compound	space group	theory	conventional cell volume [Å³]	number of formula units Z
Ca2BiNbO6	P4/mmm	DFT-PBE	152.4	1